* Sr3BaNa4As4 (P-43m): HSE06 hybrid DFT enthalpy of formation -0.96 eV/atom
* CsZnSb (P63/mmc): r²SCAN+rVV10 enthalpy of formation -0.50 eV/atom